AcAgO2 (R-3m) | r²SCAN | unit cell volume (hexagonal axes, Z = 3): 254.6 Å³ | volume per atom: 21.22 Å³
Y2Ga (Pnma) | r²SCAN | unit-cell volume (12 atoms): 320.9 Å³
ReMoWS9 (P3m1) | rSCAN | cell volume (12 atoms): 321.9 Å³
HfS2 (hafnium disulfide) (C2/m) | DFT-LDA | volume of the unit cell: 250.3 Å³ | number of atoms in the cell: 12
Nb3As (Pm-3n) | GGA-PBEsol | conventional cell volume: 131.3 Å³ | number of atoms in the cell: 8 | volume per atom: 16.41 Å³
KHCl2 (R-3m) | optPBE-vdW | volume of the unit cell (hexagonal axes, Z = 3): 367.6 Å³
Cu3SbS4 (P-43m) | GGA-PBEsol | conventional cell volume (Z = 1): 153.8 Å³
La2YPt9 (R-3m) | r²SCAN | unit cell volume (hexagonal axes): 685.4 Å³ | number of formula units Z: 3
GdTa3O6 (P6_322) | r²SCAN | unit cell volume: 258.4 Å³ | number of atoms in the cell: 20
Fe7C3 (Pnma) | vdW-DF2 | cell volume (40 atoms): 390.4 Å³
HfTi2O6 (Pnma) | HSE | unit cell volume: 374.8 Å³ | number of atoms in the cell: 36
Na4PdU3N8 (C2/m) | r²SCAN | unit cell volume (32 atoms): 456.6 Å³ | volume per atom: 14.27 Å³
CS2 (carbon disulfide) (Cmce) | r2SCAN+rVV10 | unit cell volume: 302.9 Å³ | number of atoms in the cell: 12
Pt2CoNiAl6 (Pm) | PET-OMat-S (machine-learned potential) | conventional cell volume: 150.7 Å³ | number of atoms in the cell: 10 | volume per atom: 15.07 Å³
HgCdSeTe (P4/mmm) | DFT-LDA | volume of the unit cell: 97.90 Å³ | number of atoms in the cell: 4
RuAl3 (P63/mmc) | TM | unit-cell volume (8 atoms): 120.9 Å³
TiNiTaCo6Al3 (Pmm2) | GGA-PBEsol | cell volume (Z = 1): 144.3 Å³ | volume per atom: 12.03 Å³
Li3Cr3SiO8 (P2) | PBE+U | cell volume (15 atoms): 142.3 Å³
Ti2RhAl (P4/mmm) | PET-OMat-S (machine-learned potential) | volume of the conventional unit cell (Z = 1): 62.54 Å³
Zn6Te2S3Se (Pmm2) | PET-OMAD-S (machine-learned potential) | unit cell volume (Z = 1): 269.9 Å³
ordered InTe0.5Se0.5 (R3m) | PBE+D3(BJ) | unit cell volume (hexagonal axes): 771.2 Å³ | number of atoms in the cell: 24
Al3N2P (Imm2) | PET-OMAD-S (machine-learned potential) | cell volume V: 156.9 Å³ | number of atoms in the cell: 12 | volume per atom: 13.08 Å³
VAs2 (vanadium diarsenide) (I4/mmm) | DFT-LDA | cell volume: 87.56 Å³ | number of atoms in the cell: 6
LaSeCl (Pnma) | r²SCAN | unit-cell volume: 305.6 Å³ | number of atoms in the cell: 12 | volume per atom: 25.46 Å³